First-principles data

DFT-r2SCAN predicts that Na2PtSe2 (space group Cmc21, #36) has a total magnetic moment of 0.00 μB per formula unit. DFT-r2SCAN predicts that BiCrF6 (space group R-3) (remark: doubtful: it relaxed to a cell whose proportions differ from the given one's by over 8%) has a total spin moment per formula unit of 3.00 μB. r²SCAN+rVV10 gives CaFe4P4 (space group P4/mmm) a net magnetic moment per f.u. of 0.00 Bohr magnetons. r²SCAN+rVV10 predicts that Ba2BiTe (space group I41/amd, #141) has a magnetic moment of 0.00 μB per formula unit. DFT-PBEsol gives NaMnFeAs2 (space group Cmme) (remark: another spin order may be lower) a net magnetic moment per f.u. of 2.99 Bohr magnetons. DFT-PBE gives Ru2CoSn (space group P42/mmc, #131) (remark: another spin order may be lower) a net moment per formula unit of 2.51 μB. DFT-r2SCAN predicts that FeIn2Si (space group P63/mmc, #194) (remark: doubtful: it relaxed to a cell whose proportions differ from the given one's by over 8%; another spin order may be lower) has a total spin moment of 2.34 μB per formula unit. optB86b-vdW gives LaBiO2I2 (space group Pmma, #51) a net magnetic moment of 0.00 μB/formula unit. DFT-r2SCAN gives Ti2Ta2In (space group I4/mmm, #139) a magnetic moment of 0.00 μB/formula unit. r²SCAN+U gives InVCl2F (space group P4/mmm, #123) a total spin moment per formula unit of 0.00 μB. DFT-HSE06 predicts that BaSrCu2Cr2As4 (space group C222, #21) (remark: another spin order may be lower) has a net moment per formula unit of 6.0 μB. DFT-PBE predicts that ScIrTe (space group F-43m) has a total spin moment per formula unit of 0.00 μB. DFT-r2SCAN predicts that Zr3Zn3N (space group Fd-3m, #227) has a magnetic moment per formula unit of 0.00 μB. r²SCAN+rVV10 predicts that Mo3Sb7 (molybdenum antimonide) (space group Im-3m, #229) has a net moment of 0.00 μB/formula unit. DFT-HSE06 predicts that Rb2Mg2S3 (space group C2/m, #12) has a magnetic moment of 0.00 μB per formula unit. DFT-HSE06 gives SrMnO3 (strontium manganite) (space group Pm-3m, #221) a net moment of 0.00 μB/formula unit. DFT-r2SCAN predicts that RbNa2NbO4 (space group P21/m, #11) has a magnetic moment of 0.00 μB/formula unit. DFT-r2SCAN predicts that Zr2Be3Si (space group P-6m2) has a magnetic moment of 0.00 μB/formula unit. r²SCAN+SOC predicts that UPdIn (space group P-62m) (remark: other calculations of this phase find no net moment) has a total spin moment of 2.50 μB per formula unit. DFT-r2SCAN predicts that BaH(OH) (space group P4/nmm) has a net magnetic moment of 0.00 μB per formula unit. DFT-r2SCAN predicts that TiVP (space group Pnma) has a magnetic moment of 0.00 μB/formula unit. rev-vdW-DF2 gives Ge2Cr2O5 (space group P-3m1, #164) (remark: another spin order may be lower) a magnetic moment of 4.74 μB per formula unit. DFT-HSE06 gives MnTe (space group P63/mmc) a total spin moment of 0.00 μB per formula unit. OFR2 predicts that Mn5Fe (space group Cmmm, #65) (remark: doubtful) has a total spin moment per formula unit of 0.19 μB.